Calculated properties

With r2SCAN, we obtain for Co9ZrY2 (R-3m) a mean Bader basin volume (Y) of 14.2 Å³, a mean Bader basin volume (Zr) of 14.6 Å³ and a mean Bader basin volume (Co) of 14.1 Å³.

With r2SCAN, we obtain for Zr2MgSc2 (P-3m1) an interband ε2 (0.5 eV) of 88, an interband ε2 (0.75 eV) of 53, an interband ε2 (1 eV) of 46, an interband ε2 (1.25 eV) of 36, an interband ε2 (1.5 eV) of 25 and an interband ε2 (2 eV) of 20.

Calculations on a dilute W impurity in L12 Al3Ti (Pm-3m) with r2SCAN (remark: it replaces Al; with a chemical potential of -0.22 eV for the replaced atom) yield a heat of solution from its element of -0.05 eV.

Calculations on a neutral S monovacancy (V_S) in CdAg4Ge2S7 (Cc) (Wyckoff position 4a at (0.16, 0.34, 0.54), S-rich limit) with r2SCAN yield a unrelaxed formation energy of 2.33 eV and a change of net moment of 0.0 μB.

With r2SCAN, we obtain for G-phase Ni16Ta6Ge7 an electrons per atom (filled shells, Ta 5d) of 4.0, a band centre from the Fermi level (filled shells, Ta 5d) of -2.98 eV, an electrons per atom (filled shells, Ni 3d) of 8.9, a band centre from the Fermi level (filled shells, Ni 3d) of -2.45 eV, an electrons per atom (filled shells, Ge 4s) of 1.3 and a band centre from the Fermi level (filled shells, Ge 4s) of -10.55 eV.

With r2SCAN, we obtain for CaLaInSn (Pmmm) a reflectance (450 nm) of 49 %, a reflectance (550 nm) of 55 %, a reflectance (633 nm) of 56 % and a reflectance (650 nm) of 56 %.

With r2SCAN, we obtain for Mn2As (P4/nmm) a plasma frequency of 2.96 eV, a rms Fermi velocity of 3.49 ×10⁵ m/s, a resistivity times mean free path of 20.8 ×10⁻¹⁶ Ω m², a lowest plasma frequency of 1.63 eV, a highest plasma frequency of 3.43 eV and a resistivity times mean free path along best axis of 16.1 ×10⁻¹⁶ Ω m².

Calculations on Nd2Zn3Ge6 (Cmcm) with r2SCAN yield a colour CIELAB (L*) of 79, a colour CIELAB (a*) of 0.00, a colour CIELAB (b*) of -3 and a colour CIELAB (C*) of 3.

Calculations on Ba2HgZnO2Se2 (P3m1) with HSE06 yield a calculated band gap of 1.87 eV.

With r²SCAN+rVV10, we obtain for Ru4Ag3Te8SBr (Pmn21) a density of 8.03 g/cm³, a cohesive energy of 3.89 eV/atom and a states at Fermi level of 0.018 per eV per atom.

With r²SCAN with HSE06 band edges, we obtain for Sb on Se's site in pyrite-type MgSe2 (Pa-3) (in the growth that favours it most) a formation energy with Fermi level at valence band top (charge -1) of 3.87 eV.

Calculations on Cu2ThP2 (P-3m1) with r2SCAN yield a highest phonon frequency of 339 cm-1, a mean phonon frequency of 183 cm-1, a Debye temperature of the mean phonon frequency of 350 K, a widest phonon gap of 91 cm-1, a zero point energy of 34.0 meV/atom and an isochoric specific heat at 298 K of 0.274 J/(g K).

With r²SCAN+rVV10, we obtain for InAlS2 (C2/m) an elastic constant (C44) of 11.3 GPa, an elastic constant (C55) of 26.9 GPa, an elastic constant (C66) of 9.3 GPa, an elastic constant (C15) of -13.6 GPa, an elastic constant (C25) of -3.5 GPa and an elastic constant (C35) of -15.1 GPa.

With r²SCAN+rVV10, we obtain for a-Ba12.8Ti2.6Te22.2O62.4 (remark: a learned potential made the glass) a harmonic heat capacity (500 K) of 0.398 J/(g K) and a harmonic heat capacity (600 K) of 0.409 J/(g K).

With r²SCAN+rVV10, we obtain for C9H8O4 (P-1) a mean Bader charge (C) of 0.44 e, a mean Bader charge (H) of 0.10 e and a mean Bader charge (O) of -1.17 e.

With HSE06, we obtain for orthorhombic-I HfO2(001) surface (O termination above O and Hf, from the bulk band edges) a surface ionization energy of 9.13 eV.